Simulation summary

Within r2SCAN meta-GGA, Mg2Ag3In in No. 164 is found to have an average volume per atom of 18.5 A^3/atom. CdSiP2 in No. 122 was studied in HSE06 hybrid DFT, where its calculated bandgap energy equals 2.02 eV. When it is measured, the band gap is 2.1 eV (chalcopyrite, 300 K). Ag2Au4Sn3 in No. 12 was studied in r2SCAN meta-GGA, where its Sn 5p orbital occupancy per atom equals 2.7 and its centre of gravity of the occupied Sn 5p states with respect to the Fermi energy equals -3.39 eV. Ga(010) on an orthorhombic perovskite-type CaTiO3(001) substrate was studied in r²SCAN+rVV10 with HSE06 band edges, where its E_c − E_F at the interface equals 0.18 eV. Within HSE06 hybrid DFT, Rb2CuBr3(013) in No. 62 (outermost layer Cu, subsurface Rb, from the bulk band edges) is found to have a VBM depth below vacuum of 5.12 eV. Within r2SCAN meta-GGA, La3Co2Sn4 in No. 12 is found to have a bulk modulus K of 67 GPa. An Ag-for-Cd substitution complexed with a Cd-site vacancy in cubic CdTe was studied in HSE06 hybrid DFT (remark: Ag_Cd–v_Cd(-3) is lower with its parts further apart; Ag_Cd–v_Cd can rearrange into a lower defect), where its E(3−/2−) - E_VBM equals 1.05 eV and its E_CBM - E(3−/2−) equals 0.47 eV. CsNaPuF6 in No. 163 was studied in r2SCAN meta-GGA, where its E_coh per atom equals 4.64 eV/atom, its ρ_calc equals 4.27 g cm⁻³ and its formation energy with SOC equals -3.502 eV/atom. SrSc2F8 in C2/m was studied in r2SCAN meta-GGA, where its calculated smallest valence-to-conduction band separation at the same k-point equals 6.34 eV. Within r2SCAN meta-GGA, YMg11Pd in No. 12 is found to have an yttrium electric field gradient (V_zz) of -0.63 ×10²¹ V/m², an asymmetry parameter η of the Y EFG tensor of 0.59, a palladium electric field gradient (V_zz) of -2.21 ×10²¹ V/m², an asymmetry parameter η of the Pd EFG tensor of 0.23, a Pd quadrupolar coupling magnitude of 35.2 MHz and a highest zero-field quadrupole resonance frequency of the Pd nuclei of 10.4 MHz. Zn3Hg5Se4Te4 in No. 8 was studied in B1WC (remark: doubtful: it includes the strain energy of another functional's geometry), where its mixing enthalpy with respect to P3m1 Zn2SeTe and P3m1 Hg2SeTe equals 16.43 meV atom⁻¹. C16H24CaN6O10S4 in No. 2 was studied in r²SCAN+rVV10, where its average volume of calcium atoms by Bader partitioning equals 12.0 Å³, its average volume of carbon atoms by Bader partitioning equals 9.6 Å³, its average volume of oxygen atoms by Bader partitioning equals 18.8 Å³, its average volume of nitrogen atoms by Bader partitioning equals 13.8 Å³, its average volume of hydrogen atoms by Bader partitioning equals 4.1 Å³ and its average volume of sulfur atoms by Bader partitioning equals 19.1 Å³.